DFT results

## (010) SnGe5 surface [P21/m], hydrogen-terminated film, 8.2 Å thick
SevenNet-0 (machine-learned potential) results
surface energy γ relative to the bulk crystal and gas-phase H2: 0.092 J m⁻²